DFT results

Crystal, Space group, Method, Result
MgCaB14, No. 74, r2SCAN meta-GGA, stiffness coefficient c11 507 GPa; stiffness coefficient c12 53.5 GPa; stiffness coefficient c13 57.3 GPa; stiffness coefficient c22 398 GPa; stiffness coefficient c23 47.8 GPa; stiffness coefficient c33 491 GPa
OsAl2, I4/mmm, r2SCAN meta-GGA, stiffness coefficient c11 359 GPa; stiffness coefficient c12 132 GPa; stiffness coefficient c13 126 GPa; stiffness coefficient c33 365 GPa; stiffness coefficient c44 204 GPa; stiffness coefficient c66 170 GPa
CuAs2O6, C2/m, r2SCAN meta-GGA, stiffness coefficient c11 335 GPa; stiffness coefficient c12 161 GPa; stiffness coefficient c13 64.5 GPa; stiffness coefficient c22 418 GPa; stiffness coefficient c23 78.5 GPa; stiffness coefficient c33 227 GPa
Ga2Ni4La3, No. 12, r2SCAN meta-GGA, stiffness coefficient c11 104 GPa; stiffness coefficient c12 67.7 GPa; stiffness coefficient c13 71.4 GPa; stiffness coefficient c22 138 GPa; stiffness coefficient c23 68.0 GPa; stiffness coefficient c33 118 GPa